DFT results

We ran DFT (r2SCAN) on Cu2OCl2 [Fddd] (at a temperature of 300 K) and found that its lattice thermal conductivity along the a axis is 4.2 W/m-K, its LTC along the b-axis is 5.8 W/m-K and its lattice part of the thermal conductivity along c is 2.5 W/m-K.

When antifluorite dipotassium telluride (at a temperature of 300 K) is calculated with r²SCAN+rVV10, the lattice heat conductivity is 2.9 W/m-K, the lattice thermal conductivity κ_pure of isotopically pure material is 2.9 W/m-K, the κph with boundary scattering for 100 nm grains is 1.9 W/m-K, the lattice thermal diffusivity is 3.2 mm²/s, the volumetric heat capacity at constant volume is 0.91 MJ/(m³ K) and the heat-capacity-weighted mean anharmonic linewidth relative to frequency (%) is 2.1.

We ran r²SCAN+rVV10 on CsCu3S2 [P-3m1] (at a temperature of 300 K) and found that its lattice heat conductivity is 1.9 W/m-K, its lattice thermal conductivity κ_pure of isotopically pure material is 1.9 W/m-K, its κph with boundary scattering for 100 nm grains is 1.7 W/m-K, its lattice thermal diffusivity is 1.3 mm²/s, its volumetric heat capacity at constant volume is 1.46 MJ/(m³ K) and its heat-capacity-weighted mean anharmonic linewidth relative to frequency (%) is 4.1.

When TaN (tantalum(III) nitride) [P-62m] (at a temperature of 600 K) is calculated with DFT (r2SCAN) (remark: metallic, and in good metals electrons carry most of the heat; by r2SCAN, their part is 64 W/(m K) at 300 K; the lattice part leaves out scattering by electrons, so may be too high), the lattice thermal conductivity along the a axis is 55 W/m-K, the LTC along the b-axis is 55 W/m-K and the lattice part of the thermal conductivity along c is 110 W/m-K.

We ran r²SCAN+rVV10 on Y3Au3Bi4 [I-43d] (at a temperature of 300 K) and found that its lattice heat conductivity is 1.2 W/m-K, its lattice thermal conductivity κ_pure of isotopically pure material is 1.2 W/m-K, its κph with boundary scattering for 100 nm grains is 0.80 W/m-K, its lattice thermal diffusivity is 0.78 mm²/s, its volumetric heat capacity at constant volume is 1.59 MJ/(m³ K) and its heat-capacity-weighted mean anharmonic linewidth relative to frequency (%) is 2.0.

When La2CuN2F2 [I4/mmm] (at a temperature of 600 K) is calculated with DFT (r2SCAN) (remark: metallic, and in good metals electrons carry most of the heat; the lattice part leaves out scattering by electrons, so may be too high), the lattice thermal conductivity along the a axis is 3.2 W/m-K, the LTC along the b-axis is 3.2 W/m-K and the lattice part of the thermal conductivity along c is 1.8 W/m-K.

We ran DFT (r2SCAN) on Hf5Te4 [I4/m] (at 600 K) (remark: metallic, and in good metals electrons carry most of the heat; by PBEsol, their part is 12 W/(m K) at 300 K; the lattice part leaves out scattering by electrons, so may be too high) and found that its lattice thermal conductivity along the a axis is 1.5 W/m-K, its LTC along the b-axis is 1.5 W/m-K and its lattice part of the thermal conductivity along c is 2.3 W/m-K.

We ran DFT (r2SCAN) on MgTe2O5 [Pbcn] (at a temperature of 300 K) and found that its lattice heat conductivity is 2.6 W/m-K, its lattice thermal conductivity κ_pure of isotopically pure material is 2.6 W/m-K, its κph with boundary scattering for 100 nm grains is 2.0 W/m-K, its lattice thermal diffusivity is 1.2 mm²/s, its volumetric heat capacity at constant volume is 2.22 MJ/(m³ K) and its heat-capacity-weighted mean anharmonic linewidth relative to frequency (%) is 2.8.

We ran r²SCAN+rVV10 on Ba2MgBiAs [Cmc21] (at a temperature of 600 K) and found that its lattice thermal conductivity along the a axis is 1.4 W/m-K, its LTC along the b-axis is 0.63 W/m-K and its lattice part of the thermal conductivity along c is 0.95 W/m-K.

When AlVAsO6 [P42nm] (at 600 K) is calculated with r²SCAN+U, the lattice heat conductivity is 10 W/m-K, the lattice thermal conductivity κ_pure of isotopically pure material is 10 W/m-K, the κph with boundary scattering for 100 nm grains is 7.5 W/m-K, the lattice thermal diffusivity is 2.5 mm²/s, the volumetric heat capacity at constant volume is 4.01 MJ/(m³ K) and the heat-capacity-weighted mean anharmonic linewidth relative to frequency (%) is 2.4.

We ran DFT (r2SCAN) on BaAl2TeO6 [C2/c] (at a temperature of 300 K) and found that its lattice thermal conductivity along the a axis is 3.9 W/m-K, its LTC along the b-axis is 2.9 W/m-K and its lattice part of the thermal conductivity along c is 4.0 W/m-K.

When LiCrP2O7 (lithium chromium diphosphate) [P21] (at a temperature of 600 K) is calculated with r²SCAN+U, the lattice heat conductivity is 2.9 W/m-K, the lattice thermal conductivity κ_pure of isotopically pure material is 2.9 W/m-K, the κph with boundary scattering for 100 nm grains is 2.3 W/m-K, the lattice thermal diffusivity is 0.93 mm²/s, the volumetric heat capacity at constant volume is 3.09 MJ/(m³ K) and the heat-capacity-weighted mean anharmonic linewidth relative to frequency (%) is 4.0.